Simulation summary

Task: estimate the r²SCAN+rVV10 result for orthorhombic C4H6CuO5 [#31].
Answer: hole mass (along c) 9.7 m_e, hole mass (along a) 21 m_e and hole mass (along b) 30 m_e

Task: estimate the r2SCAN result for Ag5Pb2O6 [P-31m].
Answer: colour CIELAB (L*) 58, colour CIELAB (a*) -4, colour CIELAB (b*) 2 and colour CIELAB (C*) 5